{"compound": "Zn2SeTe", "space_group": "P3m1, no. 156", "method": "DFT (LDA)", "unit cell volume (4 atoms) [Å³]": 97.47}
{"compound": "Mn2NiAl2B2", "space_group": "Cmmm", "method": "DFT-PBEsol", "unit cell volume [Å³]": 136.5, "number of formula units Z": 2}
{"compound": "InGaAlAs3", "space_group": "Pmm2", "method": "PET-OMat-S (machine-learned potential)", "unit cell volume [Å³]": 306.7, "number of formula units Z": 2}
{"compound": "MgZnSe2", "space_group": "P63mc", "method": "PBEsol+D3(BJ)", "unit cell volume [Å³]": 192.6, "number of formula units Z": 2}
{"compound": "Th2AmAs3", "space_group": "Immm, no. 71", "method": "r2SCAN+rVV10", "unit cell volume [Å³]": 323.4, "number of formula units Z": 2, "volume per atom [Å³]": 26.95}
{"compound": "KFeHf2O6", "space_group": "Amm2, no. 38", "method": "DFT (r2SCAN)", "remark": "not the ground state", "unit cell volume (Z = 2) [Å³]": 272.7, "volume per atom [Å³]": 13.64}
{"compound": "UNi4Zn", "space_group": "F-43m, no. 216", "method": "DFT-PBEsol", "unit cell volume (Z = 4) [Å³]": 309.0, "volume per atom [Å³]": 12.87}
{"compound": "MgS", "space_group": "F-43m", "method": "PET-OMat-S+D3(BJ) (machine-learned potential)", "unit cell volume (Z = 4) [Å³]": 178.0}
{"compound": "V2Co2Ir2ZnAl", "space_group": "P-4m2, no. 115", "method": "DFT (r2SCAN)", "unit cell volume [Å³]": 103.0, "number of formula units Z": 1, "volume per atom [Å³]": 12.87}
{"compound": "Al2NP", "space_group": "P3m1, no. 156", "method": "PBE+D3", "unit cell volume [Å³]": 59.93, "number of formula units Z": 1}
{"compound": "ScTaAg", "space_group": "P4/nmm, no. 129", "method": "DFT (r2SCAN)", "unit cell volume (Z = 2) [Å³]": 116.0, "volume per atom [Å³]": 19.33}
{"compound": "ScW5", "space_group": "C2/m, no. 12", "method": "DFT (r2SCAN)", "unit cell volume [Å³]": 197.5, "number of formula units Z": 2}
{"compound": "SiGe3O8", "space_group": "C2, no. 5", "method": "DFT (r2SCAN)", "unit cell volume (24 atoms) [Å³]": 348.5, "volume per atom [Å³]": 14.52}
{"compound": "half-Heusler TiCoSb", "method": "DFT (LDA)", "unit cell volume (Z = 4) [Å³]": 191.6}
{"compound": "HfZrO4", "space_group": "P-4m2, no. 115", "method": "hybrid DFT (HSE06)", "unit cell volume (6 atoms) [Å³]": 66.66}
{"compound": "InAl2B2Sb4As", "space_group": "Imm2, no. 44", "method": "MACE-MPA-0 (machine-learned potential)", "unit cell volume (20 atoms) [Å³]": 491.0}